Calculated properties

## Mn$_5$B$_6$ [Cmmm]
r²SCAN+DMFT at 600 K with a fixed double counting results
magnetic-ion PDOS normalized to the total DOS at the poorer DMFT gap edge (0 when the gap is absent or determined by a wide band): 0.00 %

## Fe$_9$Co$_7$ [Pm-3m]
r²SCAN+DMFT at 600 K with a fixed double counting results
magnetic-ion PDOS normalized to the total DOS at the poorer DMFT gap edge (0 when the gap is absent or determined by a wide band): 0.00 %
mean long-time local moment on iron in dynamical mean-field theory: 2.23 μB